Simulation summary

HSE gives orthorhombic InAl$_4$Te$_7$ (indium aluminum telluride) (Pmn2$_1$) a theoretical minimum vertical gap between the valence and conduction bands of 0.61 eV.
r2SCAN+rVV10 with HSE06 band edges gives an O interstitial (O$_{i}$) in dehydroxylated pyrophyllite (Al$_2$Si$_4$O$_{11}$) (in the growth environment that most promotes this defect) (remark: further charges may be stable) a formation energy ΔE$_f$ with the Fermi level at the center of the bandgap of 1.02 eV.
r2SCAN+rVV10 gives rhombohedral HfNb$_6$Cl$_{18}$ (hafnium niobium chloride) (R-3) a d$_{NN}$(Nb–Cl) of 2.45 Å and a d$_{NN}$(Hf–Cl) of 2.46 Å.
GGA-PBEsol gives a (11-20) thin film of intermetallic BaLaAu$_4$ (approximately 7 Å thick, indexed in the ordered unit cell, with Pt on the outermost Au sites) (remark: doubtful) an electronic DOS in a window of about ±0.2 eV centered on the Fermi energy of 0.531 states/eV per atom.
DFT-LDA gives MnFeCoPt (I-4m2) (remark: not the ground state; doubtful: it includes the strain energy of another functional's geometry) a ΔH$_f$ of 0.0 eV/atom.
r²SCAN predicts that Mg3Si2O5(OH)4 (P31m) has an ordinary refractive index of 1.567 and a refractive index for polarisation parallel to the c-axis of 1.561. Measurements on Mg3Si2O5(OH)4 (serpentine) find a refractive index of 1.56 (at 589 nm, single value for birefringent mineral).
r2SCAN shifted to the HSE06 gap gives triclinic Ba$_4$Ti$_{11}$O$_{26}$ (barium titanium oxide) (P1) an index of refraction along a at a wavelength of 589 nm of 2.15, an index of refraction at 589 nm along a principal axis tilted 17° from b of 2.18 and a refractive index (589 nm, nearly ⊥ ab plane) of 2.20.
r²SCAN predicts that Fe$_{0.73}$Ta$_{0.12}$B$_{0.15}$ glass (remark: a learned potential made the glass) has a dens. of 9.19 g/cm³.
r²SCAN predicts that the (001) face of orthorhombic IrGe (iridium germanide) (Pnma) (top layer Ge, then Ir) has a work function φ of 4.7 eV.
r2SCAN shifted to the HSE06 gap + spin-orbit coupling predicts that monoclinic K$_3$H$_2$I$_3$ (C2/m) has a refractive index n (λ → ∞) of 1.67, an electronic part of the relative permittivity (ε$_{el}$) of 2.78, a n at 589 nm of 1.70, a birefringence Δn at long wavelengths of 0.030, a birefringence Δn at 589 nm of 0.032 and an Abbe number V$_d$ of 26.
r²SCAN gives triclinic Bi$_4$O$_7$ (bismuth oxide) (P-1) an E above hull of 0.0 meV/atom, a cohesive energy (E$_{coh}$) of 3.83 eV/atom, a mass per unit volume of 9.15 g/cm³ and a formation energy per atom including spin-orbit coupling of -1.026 eV/atom.
GGA-PBEsol gives the (101) surface of TiZn (P4/mmm) (4.5 Å film) a work function φ of 4.3 eV.
r2SCAN + spin-orbit coupling gives conduction-band electrons in rhombohedral MgTe (magnesium telluride) (R3m) a thermoelectric power (TEP) at room temperature with doping of 1e+18 per cubic centimetre of -286 μV/K, a thermoelectric power (TEP) at room temperature with doping of 1e+19 per cubic centimetre of -116 μV/K, a thermoelectric power (TEP) at room temperature with doping of 1e+20 per cubic centimetre of -80 μV/K and a thermoelectric power (TEP) at room temperature with doping of 1e+21 per cubic centimetre of -46 μV/K.
HSE predicts that monoclinic Bi$_2$SbS$_2$ (C2/m) (+1.5% (001) biaxial strain) has a longest Sb bond length in the first coordination shell of 3.751 Å and a strain along the (001) plane normal of -1.196 %.
r2SCAN+D4 gives rhombohedral GeSb$_2$Po$_2$Te$_2$ (R-3m) (remark: with spin-orbit coupling) a formation energy with respect to competing phases of 76 meV/atom.
r2SCAN+rVV10 gives orthorhombic BaCdS$_2$ (barium cadmium sulfide) (Pnma) an electron DOS effective mass of 0.34 m0, an effective DOS N$_c$ (T = 300 K) of 4.9e+18 cm^-3, an energy difference between the first and second conduction bands of 0.24 eV, a valence-band hole effective mass of 0.98 m0, a density-of-states mass m$_d$* for holes of 1.9 m0 and an effective valence band density of states (300 K) of 6.7e+19 cm^-3.
HSE predicts that an interstitial H atom (H$_{i}$) in tetragonal MgHgSn$_2$As$_4$ (magnesium mercury tin arsenide) (I-4) has a trap level E$_t$ − E$_v$ (+1/0) of 0.46 eV and a trap depth E$_c$ − E$_t$ (+1/0) of 0.00 eV.
r2SCAN+U predicts that tetragonal Ba$_3$VO$_5$ (barium vanadium oxide) (P4/ncc) has a ratio of bulk to shear moduli (K/G) of 2.08, a longitudinal speed of sound of 4.36 km/s, a transverse wave speed c$_T$ of 2.36 km/s, an average sound velocity of 2.63 km/s, a Debye temperature θ$_D$ of 301 K and a glass limit of κ$_{lat}$ of 0.75 W/(m·K).
HSE gives monoclinic Ba$_2$MnNpS$_6$ (barium manganese neptunium sulfide) (C2/m) a theoretical minimum vertical gap between the valence and conduction bands of 0.46 eV.
HSE06 + spin-orbit coupling predicts that conduction-band electrons in monoclinic SrBiGaO$_5$ (strontium bismuth gallium oxide) (C2/c) has a thermoelectric power (TEP) at room temperature with doping of 1e+18 per cubic centimetre of -368 μV/K, a thermoelectric power (TEP) at room temperature with doping of 1e+19 per cubic centimetre of -181 μV/K and a thermoelectric power (TEP) at room temperature with doping of 1e+20 per cubic centimetre of -54 μV/K.
r²SCAN gives tetragonal intermetallic Y$_5$Rh$_4$Ir (P4/mmm) a N(E$_F$) with SOC of 0.40 per eV per atom and a SOC-corrected cohesive energy of 5.65 eV/atom.
r2SCAN0 gives B1 CaS a static k value of 10. As measured, it has a static permittivity of 9.3.
HSE gives cubic intermetallic KBaHgBi (F-43m) a theoretical band-gap energy of 1.1 eV.
r²SCAN predicts that rhombohedral intermetallic La$_3$Zn$_2$Al$_7$ (R-3m) has a cell volume per atom of 21 A^3/atom.
r²SCAN predicts that rhombohedral KIrF$_6$ (potassium iridium fluoride) (R-3) (remark: In frozen waves, with the same functional and other k-points, the mode nearest to the one at 496 cm⁻¹ lies at 606, so that frequency is doubtful) has a pressure coefficient of the highest-frequency mode of 4.3 cm-1/GPa, a Grüneisen parameter γ$_i$ of the highest-wavenumber mode of 0.13, a lowest mode Grüneisen constant from 50 cm-1 upwards of 0.09 and a bulk modulus of elasticity of 20 GPa.
r²SCAN gives a triclinic intermetallic VRu$_2$Ir(1-10) slab (P1) (top layer VRu$_2$Ir, then VRu$_2$Ir) an average surface energy of the two slab faces of 2.61 J/m2 and an average tensile surface stress (τ$_{11}$ + τ$_{22}$)/2 of 2.9 N/m.
MVS gives the (010) surface of TaNbNi (Fddd) (6.3 Å film) a work function φ of 4.3 eV.
r²SCAN gives orthorhombic Sr$_3$Zn$_4$Ge$_4$ (strontium zinc germanide) (Immm) an EFG V$_{zz}$ (Zn) of -2.53 ×10²¹ V/m², a zinc electric field gradient (EFG) asymmetry parameter of 0.96, a magnitude of e²qQ/h at the Zn site of 7.45 MHz and a highest Zn NQR frequency of 1.98 MHz.
PBE0 gives Mg2Pb (Fm-3m) a K$_0$ of 42 GPa. In the lab, Mg2Pb (Fm-3m) shows a bulk modulus of 38.6 GPa.
r2SCAN+U+rVV10 gives monoclinic TlMgVBr$_6$ (thallium magnesium vanadium bromide) (C2) an effective mass of holes at 5° to the ab-plane normal of 1.4 m0, a m$_h$ at 5° to [100] of 2.2 m0 and a hole eff. mass (b direction) of 6.0 m0.
r2SCAN + spin-orbit coupling gives monoclinic Hg(PF$_6$)Cl (C2) a valence-band spin splitting Δ$_v$ of 8 meV, a SOC-induced conduction-band spin splitting of 9 meV and a conduction-band spin-splitting constant α of 0.32 eV Å.
r2SCAN+U predicts that orthorhombic Bi$_2$NiO$_6$ (bismuth nickel oxide) (Pnnm) (at 300 kelvin) has a median group velocity of heat-carrying phonons along the direction of highest thermal conductivity of 2.2 km/s and a median phonon lifetime (heat-carrying modes, κ$_{max}$ direction) of 29 ps.